Simulation summary

## hexagonal Al1 Pt1 Ti1 (No. 194)
DFT-r2SCAN results
DOS at EF with SOC: 0.48 per eV per atom
cohesive energy with SOC: 5.44 eV per atom

## trigonal Ca4 Cr6 Li1 O26 Sr6 (No. 147), double counting: following, bands: r2scan, kelvin: 600
r2SCAN+DMFT at 600 K results
smaller of the magnetic-ion shares of the valence and conduction band edge states in DMFT, taken as 0 when no gap exists or a wide band sets it: 0.00 %

## tetragonal Co9 Fe1 V2 (No. 123)
DFT-r2SCAN results
Bader volume averaged over V sites: 9.1 Å3
Bader volume averaged over Fe sites: 10.4 Å3
Bader volume averaged over Co sites: 11.5 Å3

## orthorhombic As2 Pd3 Rh1 (No. 72)
DFT-r2SCAN results
ε1 at 633 nm: -0.11
optical dielectric constant (imaginary part, 633 nm): 17

## Rb5LiO2Te (P4/mmm), Te on O's site
r2SCAN+rVV10 with HSE06 band edges results
transition level ε(0/+) measured down from the CBM: 1.35 eV

## tetragonal Hg1 Mg1 P4 Sn2 (No. 82), vacancy on the mercury sublattice, in the growth that favours it most
r2SCAN+rVV10 with HSE06 band edges results
remark: further charges may be stable
E_f(q = +2, EF = E_VBM): 1.39 eV
E_f(q = +1, EF = E_VBM): 1.80 eV
E_f(q = 0, EF = E_VBM): 2.42 eV
E_f(q = -2, EF = E_VBM): 3.57 eV

## trigonal Cl7 Pu3 Te1 (No. 156)
DFT-HSE06 results
computed E_gap: 2.72 eV

## monoclinic Cl3 In1 (No. 12)
DFT-r2SCAN results
computed minimum vertical gap between the valence and conduction bands: 4.29 eV

## orthorhombic Ca2 Co1 O5 Pd1 (No. 36)
r2SCAN+U results
B/G: 2.43
longitudinal wave velocity: 6.02 km/s
shear-wave speed cs: 3.10 km/s
average sound speed v_avg: 3.47 km/s
Debye temperature: 457 K
amorphous limit of the lattice thermal conductivity: 1.3 W/(m·K)

## CsAgI2 (Cmcm)
r2SCAN+rVV10 results
net magnetic moment μ: 0.00 μB per atom

## orthorhombic Cs2SO4, substitutional sodium impurity at the cesium site, site 4c at 0.01 0.25 0.2, in the growth that favours it most
r2SCAN with HSE06 band edges results
E_f(q = +1, EF = E_VBM): -0.60 eV
E_f(q = 0, EF = E_VBM): 0.54 eV
E_f(q = -1, EF = E_VBM): 7.17 eV
E_f(q = -2, EF = E_VBM): 14.42 eV

## Pr2BiO2 (I4/mmm)
DFT-r2SCAN results
O 2p orbital occupancy per atom: 4.8
mean energy of the filled oxygen 2p states measured from the Fermi level: -4.21 eV

## trigonal Cd1 Cl6 In1 Rb1(11-20) slab (No. 149), 6.7 Å film
HISS results
computed min. direct gap: 5.476 eV

## trigonal In1 Se6 Ti3 (No. 164)
r2SCAN+rVV10 results
mean interband ε″ (800–2500 nm): 17

## trigonal Ba1 Ge1 O6 Te1 (No. 149), negative charge carriers (e⁻)
HSE06+SOC results
Seebeck coefficient at 900 K and a carrier concentration of 1e+18 cm⁻³: -546 μV K⁻¹
Seebeck coefficient at 900 K and a carrier concentration of 1e+19 cm⁻³: -349 μV K⁻¹
Seebeck coefficient at 900 K and a carrier concentration of 1e+20 cm⁻³: -166 μV K⁻¹

## TiN (100) (Fm-3m) with an YSi (010) (Cmcm) overlayer, fit 2
r2SCAN+rVV10 results
interfacial work of separation: 1.40 J/m2
shortest film–substrate distance: 2.34 Å
work function of YSi minus that of TiN: -0.358 eV